According to AFQMC on the volume (with the RPA's size correction), CsAg2Cl3 (#71) has an AFQMC bulk modulus of 29.6 GPa, an AFQMC equilibrium volume of 27.66 Å^3/atom and an auxiliary-field quantum Monte Carlo correction to the volume of 0.6 %.